DFT results

At the HSE06 hybrid DFT level, Ta3Pt2 (space group #69) shows an atomic volume of 16.9 Å³ per atom. At the r2SCAN meta-GGA level, La2Co4B2SiGe (space group #38) shows an atomic volume of 15.1 Å³ per atom.